Formula  Space group  System  Theory  Remark  Solution energy relative to the elemental solute [eV]
Ta2Ge  Pnma  dilute Si solute  r2SCAN  it replaces Ge; with a chemical potential of -0.87 eV for the replaced atom  -1.47
Sn6Mn6Sc  P6/mmm  isolated Si solute atom  r2SCAN  it replaces Sn; with a chemical potential of -0.03 eV for the replaced atom  -0.29
Ir3RuO8  Immm  isolated Cu solute atom  r2SCAN  it replaces Ru; with a chemical potential of -1.47 eV for the replaced atom  0.31
Ti3Se4  C2/m  isolated Sn solute atom  r2SCAN  it replaces Se; with a chemical potential of -1.81 eV for the replaced atom  1.08